* NaInCl3 (space group R3): r2SCAN+rVV10 cell volume V (hexagonal axes, 30 atoms) 797.1 Å³, volume per atom 26.57 Å³
* V₃GaO₈ (space group Cm): PBEsol cell volume V (24 atoms) 267.3 Å³
* CsYIn₂Br₆ (space group R3): r²SCAN cell volume V (hexagonal axes) 1238 Å³, number of atoms in the cell 30
* KPbSeI (space group R3m): PET-MAD-S 1.6 (machine-learned potential) cell volume V (hexagonal axes, Z = 3) 434.4 Å³
* Sc₂GaAl₂N₅ (space group I4̄m2): r²SCAN cell volume V 243.1 Å³, number of formula units Z 2
* Rb₂PtAs₂ (space group Cmcm): r²SCAN cell volume V 619.4 Å³, number of atoms in the cell 20, volume per atom 30.97 Å³
* CaHfSe₃ (space group P1̄): optPBE-vdW cell volume V 273.8 Å³, number of atoms in the cell 10
* Ta₂Nb₃Ti₂ (space group R3̄m): rVV10 cell volume V (hexagonal axes, Z = 3) 380.3 Å³
* Fe₃InSn₂ (space group P6/mmm): rev-vdW-DF2 (remark: not the ground state) cell volume V 105.4 Å³, number of atoms in the cell 6
* Ta₂MoO₆ (space group P3̄1m): r²SCAN cell volume V 105.9 Å³, number of formula units Z 1
* 51R-SiC (space group R3m): SevenNet-l3i5 (machine-learned potential) cell volume V (hexagonal axes, Z = 51) 1070 Å³
* Sr5TaSb3O15 (space group P3m1): PBEsol cell volume V (Z = 1) 319.1 Å³
* Li₄CoTeO₆ (space group C2): r2SCAN+U cell volume V (24 atoms) 223.2 Å³
* Y₂RuGa₆ (space group Fm3̄m): PBE cell volume V (36 atoms) 677.5 Å³
* MgIrSn₄ (space group I4/mcm): r²SCAN cell volume V (24 atoms) 536.4 Å³
* LiBaAuS2 (space group P2/c): r2SCAN+rVV10 cell volume V (Z = 2) 241.9 Å³
* CdI2-type manganese iodide: PBE+U cell volume V (Z = 1) 120.8 Å³
* Ga₂B₆N₅P₃ (space group P3m1): GFN1-xTB (tight binding) cell volume V 157.2 Å³, number of formula units Z 1
* HgF2 (space group P42/mnm): r²SCAN cell volume V (6 atoms) 100.1 Å³
* LaCuAsCl (space group R3m): revPBE cell volume V (hexagonal axes, 12 atoms) 426.6 Å³, volume per atom 35.55 Å³
* B₆PN₅ (space group P31m): PBEsol cell volume V (12 atoms) 81.31 Å³, volume per atom 6.776 Å³
* calcium plumbate (space group Pbam): PBEsol cell volume V (Z = 2) 191.9 Å³
* CaAuMg3 (space group I4mm): r²SCAN cell volume V 247.2 Å³, number of atoms in the cell 10
* TaFeGe (space group P6̄2m): SevenNet-0 (machine-learned potential) cell volume V (9 atoms) 128.5 Å³